DFT results

compound; space group; case; theory; E_ads (NH3, metal/metalloid ion site) [eV]
V2HfO6(001); C2/m, no. 12; on: cation, u: V 1.1; r²SCAN+U with 1.1 eV on V; -1.07